## Ga8Te3Se5 [Cm]
PET-OMAD-S+D3(BJ) (machine-learned potential) results
unit-cell volume (32 atoms): 791.0 Å³

## Au<sub>3</sub>Pt<sub>3</sub>Lu<sub>2</sub> [R-3m, no. 166]
r2SCAN results
unit-cell volume (hexagonal axes, 24 atoms): 426.2 Å³

## CuKCs<sub>4</sub>O<sub>2</sub>Se [P4/mmm, no. 123]
SCAN+rVV10 results
unit-cell volume: 304.8 Å³
number of formula units Z: 1

## HfSeS [R3m, no. 160]
HSE06+D3 results
unit-cell volume (hexagonal axes, Z = 3): 207.6 Å³

## Cd<sub>7</sub>Hg<sub>7</sub>GdLiTe<sub>8</sub>Se<sub>8</sub> [P1, no. 1]
HSEsol results
unit-cell volume: 992.3 Å³
number of formula units Z: 1
volume per atom: 31.01 Å³

## melonite (NiTe<sub>2</sub>)
PBE+U results
unit-cell volume: 82.29 Å³
number of formula units Z: 1
volume per atom: 27.43 Å³

## monoclinic MnLiO<sub>2</sub>
HSE06 results
unit-cell volume: 73.60 Å³
number of atoms in the cell: 8

## LaMnFePb2 [I-4m2]
r2SCAN results
remark: not the ground state
unit-cell volume (10 atoms): 246.6 Å³

## InBPSb [P-4m2]
r2SCAN results
unit-cell volume (Z = 2): 167.5 Å³
volume per atom: 20.94 Å³

## Sc2TiGeO7 [Cm]
PET-OMAD-S (machine-learned potential) results
unit-cell volume: 279.3 Å³
number of formula units Z: 2

## Sn2Ge5Si [Ama2]
SevenNet-l3i5+D3(BJ) (machine-learned potential) results
unit-cell volume: 797.7 Å³
number of atoms in the cell: 32

## AuZr<sub>2</sub>H<sub>2</sub> [I4/mmm, no. 139]
r2SCAN results
unit-cell volume (10 atoms): 134.8 Å³